Calculated properties

Task: estimate the r²SCAN+rVV10 result for Al2BiAs [#122].
Answer: hole mass (in the ab plane) 0.51 m_e and hole mass (along c) 0.34 m_e